crystal  symmetry  method  remark  top zone-centre optical mode [cm⁻¹]
CsCrSe2  R-3m  PBEsol  without LO-TO splitting  250